Simulation summary

At the r²SCAN, harmonic level, Mn3Co4Ge in No. 166 shows a band-edge frequency ratio f_upper/f_lower of the first phononic bandgap calculated with r2SCAN (1 if no gap exists) of 1, an E_ZPE (r2SCAN) of 42.3 meV per atom and a lattice vibrational entropy (r2SCAN, T = 298 K) of 199.2 J/(mol K).
At the r²SCAN, harmonic level, Cu3InO6 in No. 148 shows a band-edge frequency ratio f_upper/f_lower of the first phononic bandgap calculated with r2SCAN (1 if no gap exists) of 1.29, an E_ZPE (r2SCAN) of 66.2 meV per atom and a lattice vibrational entropy (r2SCAN, T = 298 K) of 200 J/(mol K).
At the r²SCAN, harmonic level, Ba2HfTiO6 in Fm-3m shows a band-edge frequency ratio f_upper/f_lower of the first phononic bandgap calculated with r2SCAN (1 if no gap exists) of 1.34, an E_ZPE (r2SCAN) of 55.1 meV per atom and a lattice vibrational entropy (r2SCAN, T = 298 K) of 233 J/(mol K).
At the r²SCAN+rVV10, harmonic level, HfP2S6 in No. 43 shows a band-edge frequency ratio f_upper/f_lower of the first phononic bandgap calculated with r2SCAN (1 if no gap exists) of 1.12, an E_ZPE (r2SCAN) of 50.4 meV per atom and a lattice vibrational entropy (r2SCAN, T = 298 K) of 250.2 J/(mol K).